Calculated properties

Cr3Si-type Nb3Sb; DFT (PBEsol); cell volume (8 atoms): 143.6 Å³; volume per atom: 17.95 Å³
PbFe2ZrO6 in R32; r2SCAN meta-GGA; cell volume V (hexagonal axes): 352.2 Å³; number of atoms in the cell: 30
ScFeO3 in R-3c; MACE-MPA-0 (machine-learned potential); unit-cell volume (hexagonal axes, Z = 6): 332.1 Å³
CsMg2Hg2As3 in P-4m2; r2SCAN+rVV10; unit cell volume: 213.8 Å³; number of formula units Z: 1
Sr4SnSbO in Cmcm; r2SCAN+rVV10; volume of the conventional unit cell (28 atoms): 858.2 Å³
chalcopyrite magnesium silicon diphosphide; r2SCANh; cell volume: 332.3 Å³; number of formula units Z: 4
PbCd4Se5 in Imm2; PET-MAD-S 1.6 (machine-learned potential); unit-cell volume (20 atoms): 615.4 Å³
Ni2PdIn4 in R-3m; DFT (PBEsol); volume of the conventional unit cell (hexagonal axes, Z = 3): 396.2 Å³
Ti3InAl2 in P4/mmm; r2SCAN+D3(BJ)-ATM; volume of the conventional unit cell: 100.8 Å³; number of formula units Z: 1
elemental gallium-I; PBE+D3; cell volume V: 159.6 Å³; number of atoms in the cell: 8
Al2SeSBr2 in P-1; r2SCAN+D3(BJ)-ATM; unit cell volume (12 atoms): 330.4 Å³
HfTeHI in R3m; DFT-LDA; cell volume V (hexagonal axes): 252.7 Å³; number of atoms in the cell: 12
RhCu2Al2 in Cm; HSE06 hybrid DFT; unit cell volume: 131.7 Å³; number of atoms in the cell: 10
rock salt sodium fluoride in Fm-3m; DFT (PBEsol); conventional cell volume: 98.69 Å³; number of formula units Z: 4; volume per atom: 12.34 Å³
AgSn in Pmmn; DFT (PBEsol); unit cell volume: 85.02 Å³; number of formula units Z: 2
CrC6O6 (hexacarbonylchromium(0)) in Pnma; DFT (PBEsol); unit cell volume (52 atoms): 966.2 Å³
SbBSeS3 in P-1; r2SCAN+rVV10; unit cell volume: 280.4 Å³; number of formula units Z: 2; volume per atom: 23.37 Å³
NiAs-type magnesium selenide in P63/mmc; BEEF-vdW; volume of the conventional unit cell: 84.72 Å³; number of atoms in the cell: 4
PTlF6 in R-3; DFT (PBEsol); cell volume V (hexagonal axes): 512.1 Å³; number of formula units Z: 3
Hf3SiC2 in P63/mmc; r2SCAN meta-GGA; volume of the unit cell (Z = 2): 174.1 Å³
La2Pt4In3Ge in P-4m2; r2SCAN meta-GGA; volume of the conventional unit cell (10 atoms): 221.6 Å³; volume per atom: 22.16 Å³
CsRb5Au2Ge8 in Pmm2; SevenNet-l3i5+D3(BJ) (machine-learned potential); unit cell volume: 520.6 Å³; number of formula units Z: 1
MoCr in Pm-3m; DFT (PBE); cell volume (2 atoms): 27.44 Å³
Cu4Al2InGaO8 in C2/m; SevenNet-l3i5 (machine-learned potential); volume of the conventional unit cell: 366.7 Å³; number of formula units Z: 2